crystal  symmetry  functional  mean atomic volume at room temperature from a machine-learned force field with lattice vibrations [A^3/atom]
YSnSbO6  P312  a learned potential, at 300 K with vibrations, on a structure that the potential relaxed and DFT didn't  12.93
Ni6Li13Ge5O21F3  Cm  a learned potential, at 300 K with vibrations, on a structure that the potential relaxed and DFT didn't  8.66